DFT results

According to DFT-PBEsol, rhombohedral MgZn6S7 (space group No. 160) (remark: doubtful) has a κL,c(300 K) of 16.28 W m⁻¹ K⁻¹.